Computed values

| crystal | space group | case | method | remark | result |
|---|---|---|---|---|---|
| tin sesquiselenide (Sn2Se3) | #166 | neutral Sn vacancy defect, 35-atom supercell, Sn-rich conditions | HSE06+D3(BJ) | doubtful: it includes the strain energy of another functional's geometry | formation enthalpy 1.40 eV |
| calcium thioaluminate (CaAl2S4) | #164 | (0001) slab | HSE06, as a correction to r2SCAN+rVV10 | - | surface ionization energy (HSE06) 6.00 eV; surface electron affinity χ calculated with HSE06 3.27 eV |
| IrSiGe | #31 | - | HSE12 | - | volume per atom 16.0 Å^3/atom |
| Ag2HgSnTe3S | #8 | holes in the valence band | r2SCAN with spin–orbit coupling | The undoped crystal's own electrons and holes change the coefficient by 10 μV/K or more up to 10¹⁸ per cm³ at 300 K, up to 10¹⁹ at 600 K and up to 10²⁰ at 900 K, and the second set's often at heavier doping and lower temperature too. Those values, of which some even have their sign reversed, hang on the gap, and on giving electrons and holes the same relaxation time. r2SCAN usually makes a gap too narrow. HSE06 gives these bands a gap of 0.43 eV | peak relaxation-time-normalized power factor at room temperature 12 ×10¹⁰ W/(m K² s); peak relaxation-time-normalized power factor at 600 K 33 ×10¹⁰ W/(m K² s); peak relaxation-time-normalized power factor at 900 K 52 ×10¹⁰ W/(m K² s) |
| AlTa3O9 | Pmc21 | - | HSE06, with a core hole and no reference | - | average O 1s binding energy (HSE06, core hole) 526.88 eV |
| zirconium trialuminide (001)/beryllium telluride (100) stack | - | - | r2SCAN+rVV10 with HSE06 band edges | this method failed a lab check: a barrier's change between two metals on one substrate | electron barrier height 1.79 eV; hole barrier height 0.590 eV |
| Pb3CdS4 | #123 | - | revTPSS | - | volume per atom 25.2 Å^3/atom |
| LiPdAl2 | #225 | (110) slab | the study of adsorption in BEEF-vdW (on RPBE's structures) | - | BEEF-vdW uncertainty in the adsorption energy of CO 0.29 eV |
| yttrium dialuminide (YAl2) | #191 | ε_biax = -2% in the (0001) plane | MS-B86bl | - | mean density of states in a window of roughly ±0.2 eV centred on EF 0.398 states/eV per atom; Fermi velocity averaged over the Fermi surface 6.209 10⁵ m/s; avg. in-plane stress (+ = tension) -3.627 GPa |
| MgCdPd3Si | R3m | -0.8% uniaxial strain along [1-100] | PBEsol | without LO-TO splitting | maximum zone-center phonon frequency (no LO-TO splitting) 370 cm^-1 |
| ordered AgIn0.5Ga0.5Te2 | #121 | - | r2SCAN+rVV10 | - | mean phonon frequency ⟨ω⟩ for Ag atoms 82 cm^-1; mean phonon frequency ⟨ω⟩ for In atoms 111 cm^-1; mean phonon frequency ⟨ω⟩ for Ga atoms 156 cm^-1; mean phonon frequency ⟨ω⟩ for Te atoms 110 cm^-1 |
| a-Si0.51Al0.34Y0.15O1.755 | - | - | r2SCAN | a learned potential made the glass | E_form -3.108 eV atom⁻¹ |
| rutile TaO2 | P42/mnm | +2.25% uniaxial strain along [100], other dimensions held | LAK | - | mean density of states in a window of roughly ±0.2 eV centred on EF 0.344 states/eV per atom |
| Li4Ga3Si3O12Cl | P-43n | - | r2SCAN | - | bulk/shear modulus ratio 1.86; longitudinal speed of sound 5.82 km s⁻¹; transverse sound velocity 3.26 km s⁻¹; mean acoustic wave velocity 3.62 km s⁻¹; Debye characteristic temperature 455 K; amorphous limit of the lattice thermal conductivity 1.2 W/m-K |
| zinc(10-10) grown on yttrium scandate (110) | - | - | r2SCAN+rVV10 | - | shortest interatomic distance across the interface 1.98 Å; interface dipole 2.04 eV |
| LaSc2MgPt2 | #164 | - | r2SCAN | - | total DOS at the Fermi energy calculated with SOC 0.76 per eV per atom; cohesive energy with SOC 4.92 eV atom⁻¹ |
| C17H12F3NO2 | P-1 | - | r2SCAN+rVV10 | - | E above hull 285 meV atom⁻¹; atomization energy per atom 5.21 eV atom⁻¹; ρ_calc 1.58 g/cc |
| Ba4Ge3O10 | #5 | - | r2SCAN | - | formation energy per atom -2.55 eV atom⁻¹ |
| MgZn2S3 | #36 | (010) slab, MgZn2S3 termination above MgZn2S3, from the bulk band edges | r2SCAN | - | surface electron affinity 3.24 eV |
| La2Pd3CuGa4 | #115 | - | r2SCAN | - | imaginary dielectric function ε2 (interband only) at 3 eV 6.3; imaginary dielectric function ε2 (interband only) at 5 eV 6.5 |
| W2RhB2 | #127 | - | r2SCAN | - | calculated electronic band gap Eg with SOC included 0.00 eV |
| Zr2Fe2Si2C | #12 | - | r2SCAN | - | bulk modulus 168 GPa |
| Y3Rh3InSn2 | Amm2 | - | r2SCAN | - | interband ε2 averaged over 800–2500 nm 28 |
| Sr2CaTi3O9 | #6 | - | r2SCAN | - | me* (DOS) 1.3 m_e; Nc at room temperature 3.5e+19 cm^-3; energy separation to the next conduction band 0.02 eV; mh* 2.8 m_e; valence-band density-of-states effective mass 6.1 m_e; Nv at room temperature 3.7e+20 cm^-3 |